[r²SCAN+rVV10] Ba7OSb4 (space group #12): elastic constant C11 = 43.2 GPa, elastic constant C12 = 15.5 GPa, elastic constant C13 = 13.9 GPa, elastic constant C22 = 43.9 GPa, elastic constant C23 = 24.8 GPa, elastic constant C33 = 38.4 GPa